Computed values

CoAgCu4 in Amm2, 1 + 1 superlattice; DFT-HSE06; density of states within about 0.4 eV of the Fermi level: 0.248 states/eV per atom; spin polarisation near the Fermi level: -6.52 %; largest spin moment on one atom: 1.957 μB
In3Al2SbTe6 in C2/m; DFT-PBEsol; density of states within about 0.4 eV of the Fermi level: 0.307 states/eV per atom
MgRh2Si in Fm-3m, neutral Si-on-Mg antisite, 32-atom cell; DFT-HSE06; density of states within about 0.4 eV of the Fermi level: 0.382 states/eV per atom
LaTlS2 in P2/m, P2/m order with 67% unlike pairs; mTASK; density of states within about 0.4 eV of the Fermi level: 0.159 states/eV per atom
Al2 Ni1 Ru2 Ti1 in P4mm, no. 99, Mo-on-Ti substitution, 1 in 4; DFT-PBEsol; density of states within about 0.4 eV of the Fermi level: 0.589 states/eV per atom
In2 Mn2 Nb3 Ta1 in I4/mmm, no. 139; DFT-r2SCAN; density of states within about 0.4 eV of the Fermi level: 0.655 states/eV per atom; energy of mixing from Nb2MnIn and Ta2MnIn in the P4/mmm structure: -0.639 meV/atom
Ga3 Ge2 Pt1 Sc2 Y1 in Amm2, no. 38; DFT-HSE06; density of states within about 0.4 eV of the Fermi level: 0.355 states/eV per atom
Au4 Cu2 Ni1 in I4/mmm, no. 139, neutral Ni vacancy, 28-atom cell; DFT-r2SCAN (remark: doubtful: the average over energy may be far from the value at the Fermi level itself, and can even change the other way); density of states within about 0.4 eV of the Fermi level: 0.395 states/eV per atom
Ca3 Ge4 Ir2 in C2/m, no. 12, Co-on-Ir substitution, 1 in 8; DFT-PBEsol; density of states within about 0.4 eV of the Fermi level: 0.438 states/eV per atom
ordered Mo0.5W0.5Ge2 in Cmme, no. 67, 2 + 2 superlattice; DFT-r2SCAN; density of states within about 0.4 eV of the Fermi level: 0.216 states/eV per atom
N6 Nb3 Ti1 Zr2 in P3m1, no. 156, B-on-N substitution (site 3 of 6), 1 in 24; DFT-HSE06; density of states within about 0.4 eV of the Fermi level: 0.287 states/eV per atom
Au3Ni4 in C2/m, spins alternating (010) planes; DFT-r2SCAN; density of states within about 0.4 eV of the Fermi level: 1.210 states/eV per atom; largest spin moment on one atom: 0.431 μB; energy relative to the ferromagnetic start: 42.70 meV per Ni atom